When a B interstitial in La40O60 glass is calculated with HSE06 hybrid DFT (remark: this method failed its lab check; a learned potential made the glass; the carrier often lies away from the defect), the standard deviation of the (+3/+2) charge transition level above the VBM across sites is 0.32 eV and the standard deviation of the (+2/+1) charge transition level above the VBM across sites is 0.20 eV.
We ran r2SCAN meta-GGA on Y4GaSeS2 in P2/m and found that its ρλ product along the least favorable axis is 26.7 ×10⁻¹⁶ Ω m².
When the (100) face of Tl2PdSe2 in Pbam (Tl termination above Se and Pd) is calculated with r2SCAN+rVV10, the electron work function is 3.4 eV.
We ran r2SCAN meta-GGA on Ag2MgGeS4 in P-42m and found that its volume is 22 Å^3/atom.